Simulation summary

tetragonal Ir$_2$AgZn$_9$ (No. 123)
functional: r2SCAN meta-GGA
Im ε$_{inter}$ at ħω = 0.5 eV: 81
Im ε$_{inter}$ at ħω = 0.75 eV: 56
Im ε$_{inter}$ at ħω = 1 eV: 62
Im ε$_{inter}$ at ħω = 1.25 eV: 40
Im ε$_{inter}$ at ħω = 1.5 eV: 23
Im ε$_{inter}$ at ħω = 2 eV: 14

orthorhombic Sc$_2$W$_3$O$_{12}$, neutral O vacancy defect (Vac$_{O}$), Wyckoff 8d, x = 0.03, y = 0.32, z = 0.42, oxygen-rich growth
functional: r2SCAN meta-GGA
formation energy of the unrelaxed defect: 5.98 eV
net magnetic moment change Δμ: 0.0 μ_B

monoclinic Ag$_2$CdSiSe$_2$S$_2$ (No. 5), Cd vacancy defect (Vac$_{Cd}$)
functional: HSE06 hybrid DFT
remark: further charges may be stable
ε(0/2-) − E$_v$: 0.56 eV
E$_c$ − ε(0/2-): 1.16 eV

Sr3AlV2O9 (P-3m1)
functional: r2SCAN+U
avg. Bader vol. (Sr): 14.7 Å³
avg. Bader vol. (Al): 3.2 Å³
avg. Bader vol. (V): 6.3 Å³
avg. Bader vol. (O): 11.8 Å³

triclinic C$_7$H$_{16}$N$_6$O$_3$ (No. 2)
functional: r2SCAN+rVV10
electron density-of-states effective mass: 2.1 m_0
effective DOS N$_c$ (T = 300 K): 7.4e+19 cm^-3
energy separation to the next conduction band: 0.22 eV
effective mass of holes: 10 m_0
m*$_{DOS}$,h: 10 m_0
VB effective density of states at 300 K: 8.2e+20 cm^-3

tetragonal Zr$_9$CoPd$_8$CuPb$_9$ (No. 119), double counting: fixed, bands: r2scan, kelvin: 300
functional: r2SCAN+DMFT at 300 K with a fixed double counting
magnetic-ion contribution to the states at the poorer edge of the DMFT gap (0 if there is no gap or a wide band sets it): 0.00 %

monoclinic Rb$_2$CeBr$_4$Cl$_2$ (No. 12)
functional: r2SCAN+rVV10
distance between the nearest cerium and chlorine atoms: 2.59 angstrom
distance between the nearest cerium and bromine atoms: 2.78 angstrom
distance between the nearest rubidium and chlorine atoms: 3.34 angstrom

trigonal BaIrPtO$_6$ (No. 149), +1% biaxial (0001) strain at constant perpendicular cell length
functional: M06-SX
total magnetic moment per atom: 0.33 Bohr magnetons per atom